Simulation summary

formula; space group; theory; remark; result
Ba2PtH4; Pbcm, No. 57; r2SCAN meta-GGA; -; net magnetic moment 0.00 μB/formula unit
AgAsS2; R-3, No. 148; r²SCAN+rVV10; -; total spin moment 0.00 μB/formula unit
K2Li6Pd; R-3m, No. 166; r2SCAN meta-GGA; -; magnetic moment 0.00 μB/formula unit
Ni3TeO6; R3, No. 146; r²SCAN+U; in its own antiferromagnetic order; net moment per formula unit 0.00 μB
Ta5O7; P4/mmm, No. 123; r²SCAN+rVV10; -; magnetic moment 0.00 μB/formula unit
RuV2O5; C2, No. 5; r²SCAN+U; -; net magnetic moment per formula unit 2.50 μB
CoCu; P-6m2, No. 187; r2SCAN meta-GGA; -; net moment per formula unit 1.73 μB
Li2FeHfF8; I-4, No. 82; PBE+U; another spin order may be lower; magnetic moment per formula unit 4.00 μB